| crystal | space group | method | elastic modulus c$_{44}$ [GPa] | elastic modulus c$_{55}$ [GPa] | elastic modulus c$_{66}$ [GPa] |
|---|---|---|---|---|---|
| orthorhombic As$_2$O$_9$Zr$_2$ | No. 64 | r2SCAN | 44.3 | 46.9 | 37.2 |